DFT results

Crystal & Space group & Method & Remark & Result \\
\hline
Ca3Hf2O7 & Ccce, #68 & DFT (r2SCAN) & - & total magnetic moment 0.00 μB per formula unit \\
Y2TiMnGa2B & Cm, #8 & DFT-PBEsol & another spin order may be lower & magnetic moment per formula unit 1.12 μB \\
Pb2(BO3)F & R3, #146 & DFT (r2SCAN) & - & net magnetic moment 0.00 μB/formula unit \\
YBiTe3 & R3m, #160 & r²SCAN+D4 & - & magnetic moment 0.00 μB per formula unit \\
CsIn3Te4 & P4/mcc, #124 & r²SCAN+rVV10 & - & total magnetic moment 0.00 μB/formula unit \\
Ra3AsI3 & Cc, #9 & r²SCAN+rVV10 & - & net moment per formula unit 0.00 μB \\
Hf3TeS5 & P3m1, #156 & DFT (r2SCAN) & - & magnetic moment 0.00 μB/formula unit \\
SrV3O7 & Pmmn, #59 & r²SCAN+U & - & magnetic moment per formula unit 0.00 μB \\